Calculated properties

With PET-OMat-S (machine-learned potential), we obtain for TlInPAs [Pmm2] a unit cell volume (Z = 1) of 116.7 Å³. Calculations on Hf2TaGe4Si2 [C222] with PBEsol yield a cell volume V (Z = 2) of 292.5 Å³ and a volume per atom of 16.25 Å³. With BEEF-vdW, we obtain for ordered In0.75Al0.25N [Pm] a cell volume (8 atoms) of 117.7 Å³. With r²SCAN+rVV10, we obtain for Zr2TiCrS8 [P-3m1] a unit cell volume of 247.5 Å³ and a number of formula units Z of 1.